Calculated properties

At the r²SCAN+rVV10 level, C32H26CuN8O10 [P-1] shows a site-resolved magnetic moment (Cu) of 0.67 Bohr magnetons.
According to r2SCAN meta-GGA, tetragonal CrMoTa₆ [#139] has a site-resolved magnetic moment (Mo) of 0.09 Bohr magnetons and a site-resolved magnetic moment (Cr) of 1.48 Bohr magnetons.
According to r²SCAN+U, tetragonal NbCoMg₃₀O₃₂ [#123] has a site-resolved magnetic moment (Co) of 1.85 Bohr magnetons and a site-resolved magnetic moment (Nb) of -0.96 Bohr magnetons.
According to r2SCAN meta-GGA, tetragonal CoFeTi₂ [#123] has a site-resolved magnetic moment (Ti) of -0.56 Bohr magnetons, a site-resolved magnetic moment (Fe) of 1.47 Bohr magnetons and a site-resolved magnetic moment (Co) of 1.33 Bohr magnetons.
According to r2SCAN meta-GGA, Ca2Ni3IrAs4 [P-4m2] has a site-resolved magnetic moment (Ir) of 0.21 Bohr magnetons.
At the r2SCAN meta-GGA level, monoclinic Rh₂CoLa₆ [#14] shows a site-resolved magnetic moment (Co) of 0.09 Bohr magnetons.
According to r2SCAN meta-GGA, tetragonal AlPt₆Co [#123] has a site-resolved magnetic moment (Co) of 2.41 Bohr magnetons.
At the r²SCAN+U level, rhombohedral CoFe₃Sb₂P₆O₂₄ [#146] shows a site-resolved magnetic moment (Co) of -2.97 Bohr magnetons.
At the r2SCAN meta-GGA level, Fe2TiSn [P4/mmm] shows a site-resolved magnetic moment (Fe) of 2.76 Bohr magnetons and a site-resolved magnetic moment (Ti) of -0.82 Bohr magnetons.
At the r2SCAN meta-GGA level, orthorhombic AlCo₄Ge [#26] shows a site-resolved magnetic moment (Al) of -0.05 Bohr magnetons and a site-resolved magnetic moment (Ge) of -0.03 Bohr magnetons.
According to r²SCAN+U+rVV10, KSnVCl6 [P312] has a site-resolved magnetic moment (V) of 1.80 Bohr magnetons.
According to r2SCAN meta-GGA, spinel Cr₂ZnS₄ has a site-resolved magnetic moment (Cr) of 2.77 Bohr magnetons and a site-resolved magnetic moment (S) of -0.06 Bohr magnetons.
At the r²SCAN+rVV10 level, C22H24N4NiO8 [P-1] shows a site-resolved magnetic moment (Ni) of 1.68 Bohr magnetons.
According to r2SCAN meta-GGA, trigonal Y₂GdAs₃ [#164] has a site-resolved magnetic moment (Gd) of 7.02 Bohr magnetons.
According to r2SCAN meta-GGA, monoclinic V₂MnAg₂Se₆ [#12] has a site-resolved magnetic moment (Mn) of 3.56 Bohr magnetons and a site-resolved magnetic moment (V) of 1.82 Bohr magnetons.
At the r²SCAN+U level, tetragonal CrMgRb₂F₆ [#139] shows a site-resolved magnetic moment (Cr) of 3.15 Bohr magnetons.